Computed values

- AlZnAu2Gd (Cmme, orthorhombic): PBE+U magnetic moment per atom 0.00 μB per atom
- CeGeOSe2 (P2_1/m, monoclinic): r2SCAN magnetic moment per atom 0.08 μB per atom